Computed values

With GGA-PBE, we obtain for trigonal Ta$_{2}$Si (P$\bar{3}$m1) a ΔH$_{f}$ of 0.00 eV/atom. In the lab, Ta2Si (I4/mcm) shows a formation enthalpy of -127 kJ/mol (298 K). Calculations on cubic ScH (Fm$\bar{3}$m) with r²SCAN yield a ΔH$_{f}$ of -0.36 eV/atom. Calculations on orthorhombic Li$_{2}$CuHfO$_{4}$ (Imm2) with r²SCAN yield a ΔH$_{f}$ of -2.39 eV/atom. Calculations on tetragonal ScPtCu (P4/nmm) with r²SCAN yield a ΔH$_{f}$ of -0.84 eV/atom. Calculations on ErRe2Si2 (Pmmn) with r²SCAN yield a ΔH$_{f}$ of -0.28 eV/atom. Calculations on cubic MoAl$_{3}$ (Pm$\bar{3}$m) with SevenNet-0 (machine-learned potential) yield a ΔH$_{f}$ of -0.32 eV/atom. Calculations on triclinic LiCu$_{3}$O$_{4}$ (P$\bar{1}$) with r²SCAN yield a ΔH$_{f}$ of -0.99 eV/atom. With r²SCAN+rVV10, we obtain for cubic double perovskite Ba$_{2}$YNbO$_{6}$ a ΔH$_{f}$ of -3.46 eV/atom.